DFT results

Task: estimate the WC result for In3GaAsPSb2 [Amm2, no. 38].
Answer: average volume per atom 29.1 Å³/atom

Task: estimate the HISS result for a 2D form of HfTiS4 [C2/m, no. 12] (1 layer).
Answer: calculated energy gap 1.64 eV

Q: What does r²SCAN0 give for CrWMn2O8 [Amm2, no. 38] (1 + 1 superlattice)?
A: The calculated energy gap is 2.24 eV.

Q: What does r²SCAN+U give for VP2O7 [C2/c]?
A: The B/G ratio is 0.85, the vl is 5.25 km s⁻¹, the transverse speed of sound is 3.55 km s⁻¹, the mean sound velocity vm is 3.88 km s⁻¹, the ΘD is 503 K and the minimum lattice thermal conductivity is 1.3 W/m-K.

Task: estimate the r2SCAN result for TbH3 [P-3c1].
Answer: Im ε_inter at ħω = 0.5 eV 0.00, Im ε_inter at ħω = 0.75 eV 0.00, Im ε_inter at ħω = 1 eV 0.00, Im ε_inter at ħω = 1.25 eV 0.00, Im ε_inter at ħω = 1.5 eV 0.00 and Im ε_inter at ħω = 2 eV 0.70

Q: What does r2SCAN give for FrY3F10 [Fm-3m, no. 225] (at 600 K)?
A: The phonon thermal conductivity (κph) is 1.7 W/m-K, the phonon thermal conductivity of the isotopically pure crystal is 1.7 W/m-K, the lattice thermal conductivity at a grain size of 100 nm is 1.5 W/m-K, the lattice contribution to the thermal diffusivity is 0.61 mm²/s, the volumetric heat capacity at constant volume is 2.78 MJ/(m³ K) and the specific-heat-weighted anharmonic phonon linewidth in percent of frequency is 5.4.

Q: What does PBEsol give for rhodium at the cobalt position (site 2 of 2) in LaYCo4 [Pmmm, no. 47] (1 in 16)?
A: The lattice parameter along the a axis is 3.857 Å, the b is 4.077 Å, the unit-cell parameter c is 6.708 Å, the average distance from the dopant site to its 3 nearest neighbors is 2.375 Å and the relative variation of the volume per atom is 1.130 %.

Q: What does r²SCAN+rVV10 give for SrCaS2 [P4/nmm, no. 129]?
A: The ΔE_hull is 23 meV/atom, the atomization energy per atom is 5.04 eV atom⁻¹ and the crystallographic density Dx is 3.17 g/cc.